First-principles data

r2SCAN gives GdPdSbO₆ [P312, #149] an enthalpy of formation of -1.88 eV atom⁻¹.

r2SCAN+rVV10 gives Zr₂BBr₂ [R-3m, #166] a reflectivity at 450 nm of 20 %, a reflectivity at 550 nm of 22 %, a reflectivity at 633 nm of 34 % and a reflectivity at 650 nm of 36 %.